Simulation summary

With r²SCAN, we obtain for HfNiRhZn intermetallic [I-4m2] a bandwidth of hyperbolic dispersion of 0.00 eV and an absorptive part ε2 of the interband dielectric function averaged from 800 to 2500 nm of 27.

As measured, ZrSiO4 (I41/amd) has a refractive index of 1.923 (zircon, at 589.3 nm, 293 K) and a size of the birefringence of 0.059 (zircon, at 589 nm). With DFT-LDA, we obtain for zirconium orthosilicate [I41/amd] (remark: of the electrons alone, at long wavelengths) an optical index n of 2.04 and a birefringence Δn of 0.0513.

Calculations on Mg2MnN2 (magnesium manganese nitride) [C2/m] with r²SCAN yield an elastic constant C11 of 191 GPa, an elastic constant C12 of 72.2 GPa, an elastic constant C13 of 33.8 GPa, an elastic constant C22 of 219 GPa, an elastic constant C23 of 94.1 GPa and an elastic constant C33 of 228 GPa.

With r2SCAN+rVV10, we obtain for Ba2RhGa intermetallic [R3m] a ΔHf of -0.46 eV/atom.